DFT results

formula	space group	system	functional	(0/−) defect level above the top of the valence band [eV]	(0/−) defect level below the bottom of the conduction band [eV]
Be5Te3Se2	I-4m2, No. 119	nitrogen incorporated on the tellurium sublattice, site 2c at 0 0.5 0.25	hybrid DFT (HSE06)	0.11	2.55